DFT results

According to VASP (PBEsol), a crystal of BAs with beryllium doping of 10^18.5 per cm³, thermally annealed at 575 °C following 900 °C growth at anion share 0 under hydrogen at 10^−3 bar (remark: in holes, at the solubility limit) has a log10 of the doping limit in cm⁻³ of 19.87.
According to our DFT code (r²SCAN), WS2:Ta (N_Ta = 10^20.7 cm⁻³, T_growth = 1100 °C, anion share = 0.6) (remark: in holes, at the solubility limit) has a log10 of the doping limit in cm⁻³ of 20.82.
According to HSE06 defect energies in mass action, WSe2:Nb (N_Nb = 10^20.6 cm⁻³, T_growth = 1100 °C, anion share = 0.5) (remark: in holes, at the solubility limit) has a log10 of the doping limit in cm⁻³ of 21.03.
According to VASP (PBEsol with hybrid band edges), cadmium-doped GaSe (10^17.3 cm⁻³) codoped with tellurium (10^19.5 cm⁻³) and grown at T = 750 °C with anion share 0.85 (remark: in holes, at the solubility limit) has a log10 of the doping limit in cm⁻³ of 16.27.
At the VASP (PBEsol with hybrid band edges) level, Al/N co-doped 4H-SiC (N_Al = 10^19.5 cm⁻³, N_N = 10^19 cm⁻³, T_growth = 2200 °C, anion share = 0.7) (remark: in holes, at the solubility limit) shows a log10 of the doping limit in cm⁻³ of 17.46.
At the DFT code (r²SCAN) level, GaAs:Be (N_Be = 10^18.3 cm⁻³, T_growth = 600 °C, anion share = 0.5) (remark: in holes, at the solubility limit) shows a log10 of the doping limit in cm⁻³ of 20.37.
According to HSE (33% exact exchange) defect energies in mass action, SnS:Na (N_Na = 10^20.3 cm⁻³, T_growth = 700 °C, anion share = 1) (remark: in holes, at the solubility limit) has a log10 of the doping limit in cm⁻³ of 20.23.
At the HSE (25% exact exchange in Si, 33% in Ge) defect energies with mass action level, Si, doped with 10^20.4 cm⁻³ Ga, grown at 1200 °C (remark: in holes, at the solubility limit) shows a log10 of the doping limit in cm⁻³ of 20.06.